| Formula | Symmetry | Functional | Ratio of absorption cross-section to particle volume for a small sphere suspended in water at wavelengths of 400 to 700 nm [μm²/μm³] | Ratio of absorption cross-section to particle volume for a small sphere suspended in water at wavelengths of 700 to 1350 nm [μm²/μm³] |
|---|---|---|---|---|
| SrAu<sub>2</sub>Ga<sub>5</sub> | C2/m, #12 | r2SCAN | 11 | 3.5 |